DFT results

compound; space group; functional; result
Pt4Al; I4/m; r²SCAN; volume of the unit cell (10 atoms) 150.0 Å³
MnFe2Pt2Pd5; P4mm; PBEsol; "cell volume V 140.3 Å³; number of atoms in the cell 10; volume per atom 14.03 Å³"
SnS; P21/m; r²SCAN; "unit cell volume (4 atoms) 100.6 Å³; volume per atom 25.16 Å³"
Rh5B4; P6_3/mmc; MACE-MPA-0 (machine-learned potential); "unit-cell volume (Z = 2) 196.5 Å³; volume per atom 10.92 Å³"
Co2PtNiAl4; P4/mmm; PBEsol; "unit cell volume 97.12 Å³; number of formula units Z 1"
SbAlSe3; R3m; HSE06+D3; "unit cell volume (hexagonal axes, 15 atoms) 359.0 Å³; volume per atom 23.93 Å³"
ScY; R-3m; PBEsol; "volume of the unit cell (hexagonal axes) 161.9 Å³; number of formula units Z 3"
Au4AgIn; C2/m; OFR2; "unit cell volume (12 atoms) 212.1 Å³; volume per atom 17.67 Å³"
TlRu(SO4)2; C2/m; HSE06; conventional cell volume (Z = 2) 356.6 Å³
ScHf2V; Pmm2; PET-OMat-S (machine-learned potential); "cell volume (4 atoms) 82.51 Å³; volume per atom 20.63 Å³"
Tl2MgCr3F12; R-3m; r²SCAN+U; "unit cell volume (hexagonal axes) 834.8 Å³; number of formula units Z 3; volume per atom 15.46 Å³"
RbAg4Cl5; I-4; HSE06; "conventional cell volume 613.0 Å³; number of atoms in the cell 20"